Computed values

With r²SCAN+rVV10, we obtain for monoclinic As1 Bi1 Se1 [C2/m, #12] a minimum interlayer atom–atom distance of 3.60 Å.